Simulation summary

Within DFT-PBEsol, tetragonal ZnBeTe₂ in P-4m2, no. 115 is found to have a cell volume (Z = 1) of 99.75 Å³.
SnSiO4 in I-4 was studied in DFT-HSE06, where its unit cell volume equals 221.2 Å³, its number of formula units Z equals 2 and its volume per atom equals 18.43 Å³.